At the DFT-PBEsol level, SrMg₂Bi₂ (space group P3̄m1) (temperature: 300) shows a largest eigenvalue of the κ_l tensor at 300 K (Peierls–Boltzmann equation, DFT-PBEsol) of 4.39 W/mK, an average lattice thermal conductivity of the isotopically pure crystal at 300 K (BTE, PBEsol) of 4.34 W/mK, a τ_4ph⁻¹/τ_tot⁻¹ of heat-carrying modes (300 K, BTE, PBEsol) of 12.9 %, a phonon mean free path at 50% cumulative lattice thermal conductivity at 300 K (BTE, PBEsol) of 33.1 nm, a κ_lat (a axis, 300 K, PBEsol BTE) of 4.27 W/mK and a lattice thermal conductivity along the b axis at 300 K from the Boltzmann transport equation with PBEsol of 4.27 W/mK.